Computed values

DFT-r2SCAN run on Cs2HgF4 (space group No. 139) finished: Pugh's ductility index (B/G) = 3.07, compressional wave velocity = 2.91 km/s, vt = 1.39 km/s, mean sound speed = 1.56 km/s, Debye characteristic temperature = 165 K, minimum lattice thermal conductivity κ_min = 0.40 W/m·K
DFT-r2SCAN run on Ba2Pt6ZnGe (space group No. 12) (remark: metallic, and in good metals electrons carry most of the heat) finished: Pugh's ductility index (B/G) = 2.80, compressional wave velocity = 3.48 km/s, vt = 1.71 km/s, mean sound speed = 1.92 km/s, Debye characteristic temperature = 204 K, minimum lattice thermal conductivity κ_min = 0.49 W/m·K
DFT-r2SCAN run on α-Hf2O(PO4)2 (space group C2/m) finished: Pugh's ductility index (B/G) = 1.67, compressional wave velocity = 5.49 km/s, vt = 3.17 km/s, mean sound speed = 3.51 km/s, Debye characteristic temperature = 444 K, minimum lattice thermal conductivity κ_min = 1.2 W/m·K
DFT-r2SCAN run on Na2Al2Si3O10·2H2O (space group Fdd2) finished: Pugh's ductility index (B/G) = 1.60, compressional wave velocity = 6.60 km/s, vt = 3.85 km/s, mean sound speed = 4.27 km/s, Debye characteristic temperature = 553 K, minimum lattice thermal conductivity κ_min = 1.5 W/m·K; vs measured: longitudinal speed of sound 6.11 km/s (natrolite), transverse speed of sound 3.53 km/s (natrolite, isotropic polycrystalline average)
DFT-r2SCAN run on HoMg (space group Pm-3m) (remark: metallic, and in good metals electrons carry most of the heat) finished: Pugh's ductility index (B/G) = 1.91, compressional wave velocity = 3.62 km/s, vt = 2.01 km/s, mean sound speed = 2.24 km/s, Debye characteristic temperature = 222 K, minimum lattice thermal conductivity κ_min = 0.47 W/m·K
DFT-r2SCAN run on Ca2RhGa6 (space group No. 12) (remark: metallic, and in good metals electrons carry most of the heat) finished: Pugh's ductility index (B/G) = 1.93, compressional wave velocity = 4.71 km/s, vt = 2.61 km/s, mean sound speed = 2.91 km/s, Debye characteristic temperature = 326 K, minimum lattice thermal conductivity κ_min = 0.78 W/m·K
DFT-r2SCAN run on ZnInON (space group No. 26) finished: Pugh's ductility index (B/G) = 3.01, compressional wave velocity = 5.55 km/s, vt = 2.66 km/s, mean sound speed = 2.99 km/s, Debye characteristic temperature = 373 K, minimum lattice thermal conductivity κ_min = 1.1 W/m·K
DFT-r2SCAN run on Sc2HfIr (space group Cmcm) (remark: metallic, and in good metals electrons carry most of the heat) finished: Pugh's ductility index (B/G) = 2.81, compressional wave velocity = 3.73 km/s, vt = 1.83 km/s, mean sound speed = 2.06 km/s, Debye characteristic temperature = 222 K, minimum lattice thermal conductivity κ_min = 0.54 W/m·K
DFT-r2SCAN run on Mg2AgGe2 (space group P4/mbm) (remark: metallic, and in good metals electrons carry most of the heat) finished: Pugh's ductility index (B/G) = 3.01, compressional wave velocity = 4.31 km/s, vt = 2.07 km/s, mean sound speed = 2.32 km/s, Debye characteristic temperature = 259 K, minimum lattice thermal conductivity κ_min = 0.66 W/m·K
DFT-r2SCAN run on VCr2Rh9 (space group P4/mmm) (remark: metallic, and in good metals electrons carry most of the heat) finished: Pugh's ductility index (B/G) = 1.64, compressional wave velocity = 6.30 km/s, vt = 3.65 km/s, mean sound speed = 4.05 km/s, Debye characteristic temperature = 506 K, minimum lattice thermal conductivity κ_min = 1.3 W/m·K
r2SCAN+rVV10 run on InSbBr6 (space group C2) finished: Pugh's ductility index (B/G) = 1.85, compressional wave velocity = 2.28 km/s, vt = 1.28 km/s, mean sound speed = 1.42 km/s, Debye characteristic temperature = 133 K, minimum lattice thermal conductivity κ_min = 0.27 W/m·K
DFT-r2SCAN run on Ca2Rh4CuAs3 (space group No. 115) (remark: metallic, and in good metals electrons carry most of the heat) finished: Pugh's ductility index (B/G) = 3.68, compressional wave velocity = 4.93 km/s, vt = 2.20 km/s, mean sound speed = 2.49 km/s, Debye characteristic temperature = 286 K, minimum lattice thermal conductivity κ_min = 0.77 W/m·K
r2SCAN+rVV10 run on Y6InAs2Te3 (space group C2/m) (remark: metallic, and in good metals electrons carry most of the heat) finished: Pugh's ductility index (B/G) = 1.67, compressional wave velocity = 4.53 km/s, vt = 2.61 km/s, mean sound speed = 2.90 km/s, Debye characteristic temperature = 285 K, minimum lattice thermal conductivity κ_min = 0.59 W/m·K
DFT-r2SCAN run on Fe4CoPt3 (space group No. 139) (remark: metallic, and in good metals electrons carry most of the heat) finished: Pugh's ductility index (B/G) = 3.17, compressional wave velocity = 4.64 km/s, vt = 2.19 km/s, mean sound speed = 2.46 km/s, Debye characteristic temperature = 309 K, minimum lattice thermal conductivity κ_min = 0.89 W/m·K
r2SCAN+rVV10 run on KNb2PS10 (space group No. 29) finished: Pugh's ductility index (B/G) = 2.01, compressional wave velocity = 3.61 km/s, vt = 1.98 km/s, mean sound speed = 2.20 km/s, Debye characteristic temperature = 230 K, minimum lattice thermal conductivity κ_min = 0.52 W/m·K
r2SCAN+rVV10 run on CoBi3 (space group No. 14) (remark: metallic, and in good metals electrons carry most of the heat) finished: Pugh's ductility index (B/G) = 3.10, compressional wave velocity = 2.04 km/s, vt = 0.97 km/s, mean sound speed = 1.09 km/s, Debye characteristic temperature = 109 K, minimum lattice thermal conductivity κ_min = 0.25 W/m·K
DFT-r2SCAN run on RhSe (space group No. 160) (remark: metallic, and in good metals electrons carry most of the heat) finished: Pugh's ductility index (B/G) = 2.45, compressional wave velocity = 4.84 km/s, vt = 2.49 km/s, mean sound speed = 2.79 km/s, Debye characteristic temperature = 317 K, minimum lattice thermal conductivity κ_min = 0.80 W/m·K
DFT-r2SCAN run on Mg2Pd6B (space group No. 225) (remark: metallic, and in good metals electrons carry most of the heat) finished: Pugh's ductility index (B/G) = 2.72, compressional wave velocity = 5.05 km/s, vt = 2.51 km/s, mean sound speed = 2.82 km/s, Debye characteristic temperature = 344 K, minimum lattice thermal conductivity κ_min = 0.94 W/m·K
DFT-r2SCAN run on CaGd4O7 (space group No. 2) finished: Pugh's ductility index (B/G) = 2.57, compressional wave velocity = 5.26 km/s, vt = 2.66 km/s, mean sound speed = 2.98 km/s, Debye characteristic temperature = 360 K, minimum lattice thermal conductivity κ_min = 0.97 W/m·K
DFT-r2SCAN run on Fe13Ir3 (space group No. 123) (remark: metallic, and in good metals electrons carry most of the heat) finished: Pugh's ductility index (B/G) = 2.22, compressional wave velocity = 5.51 km/s, vt = 2.92 km/s, mean sound speed = 3.27 km/s, Debye characteristic temperature = 419 K, minimum lattice thermal conductivity κ_min = 1.2 W/m·K
DFT-r2SCAN run on BaCu2V2O8 (space group No. 122) finished: Pugh's ductility index (B/G) = 1.70, compressional wave velocity = 4.90 km/s, vt = 2.81 km/s, mean sound speed = 3.12 km/s, Debye characteristic temperature = 397 K, minimum lattice thermal conductivity κ_min = 1.1 W/m·K
DFT-r2SCAN run on NbNi4Pt (space group No. 216) (remark: metallic, and in good metals electrons carry most of the heat) finished: Pugh's ductility index (B/G) = 2.04, compressional wave velocity = 5.88 km/s, vt = 3.20 km/s, mean sound speed = 3.57 km/s, Debye characteristic temperature = 462 K, minimum lattice thermal conductivity κ_min = 1.3 W/m·K
DFT-r2SCAN run on Mg3NiPd2Ga3 (space group No. 189) (remark: metallic, and in good metals electrons carry most of the heat) finished: Pugh's ductility index (B/G) = 2.54, compressional wave velocity = 4.78 km/s, vt = 2.43 km/s, mean sound speed = 2.72 km/s, Debye characteristic temperature = 324 K, minimum lattice thermal conductivity κ_min = 0.86 W/m·K
DFT-r2SCAN run on La4CNF2 (space group No. 10) (remark: metallic, and in good metals electrons carry most of the heat) finished: Pugh's ductility index (B/G) = 1.88, compressional wave velocity = 4.63 km/s, vt = 2.58 km/s, mean sound speed = 2.88 km/s, Debye characteristic temperature = 321 K, minimum lattice thermal conductivity κ_min = 0.77 W/m·K
DFT-r2SCAN run on CaMgIr (space group No. 62) (remark: metallic, and in good metals electrons carry most of the heat) finished: Pugh's ductility index (B/G) = 2.03, compressional wave velocity = 4.22 km/s, vt = 2.30 km/s, mean sound speed = 2.57 km/s, Debye characteristic temperature = 278 K, minimum lattice thermal conductivity κ_min = 0.65 W/m·K
r2SCAN+rVV10 run on Tl3CrS3 (space group P21/m) finished: Pugh's ductility index (B/G) = 1.86, compressional wave velocity = 2.79 km/s, vt = 1.56 km/s, mean sound speed = 1.74 km/s, Debye characteristic temperature = 179 K, minimum lattice thermal conductivity κ_min = 0.40 W/m·K
DFT-r2SCAN run on FeRh5Al6 (space group No. 71) (remark: metallic, and in good metals electrons carry most of the heat) finished: Pugh's ductility index (B/G) = 1.60, compressional wave velocity = 6.87 km/s, vt = 4.01 km/s, mean sound speed = 4.45 km/s, Debye characteristic temperature = 564 K, minimum lattice thermal conductivity κ_min = 1.5 W/m·K
DFT-r2SCAN run on PrCoSb2 (space group No. 129) (remark: metallic, and in good metals electrons carry most of the heat) finished: Pugh's ductility index (B/G) = 1.80, compressional wave velocity = 4.07 km/s, vt = 2.30 km/s, mean sound speed = 2.56 km/s, Debye characteristic temperature = 264 K, minimum lattice thermal conductivity κ_min = 0.58 W/m·K
DFT-r2SCAN run on TaNi2Pt6 (space group No. 12) (remark: metallic, and in good metals electrons carry most of the heat) finished: Pugh's ductility index (B/G) = 2.80, compressional wave velocity = 4.50 km/s, vt = 2.21 km/s, mean sound speed = 2.49 km/s, Debye characteristic temperature = 304 K, minimum lattice thermal conductivity κ_min = 0.84 W/m·K
DFT-r2SCAN run on Y2ScZrAs4 (space group P2/m) (remark: metallic, and in good metals electrons carry most of the heat) finished: Pugh's ductility index (B/G) = 1.48, compressional wave velocity = 5.63 km/s, vt = 3.36 km/s, mean sound speed = 3.72 km/s, Debye characteristic temperature = 393 K, minimum lattice thermal conductivity κ_min = 0.87 W/m·K
DFT-r2SCAN run on BaMg2PtGe (space group No. 107) (remark: metallic, and in good metals electrons carry most of the heat) finished: Pugh's ductility index (B/G) = 2.27, compressional wave velocity = 3.81 km/s, vt = 2.01 km/s, mean sound speed = 2.24 km/s, Debye characteristic temperature = 233 K, minimum lattice thermal conductivity κ_min = 0.53 W/m·K
r2SCAN+rVV10 run on Au2SiTe3 (space group No. 9) finished: Pugh's ductility index (B/G) = 1.89, compressional wave velocity = 2.57 km/s, vt = 1.43 km/s, mean sound speed = 1.59 km/s, Debye characteristic temperature = 157 K, minimum lattice thermal conductivity κ_min = 0.33 W/m·K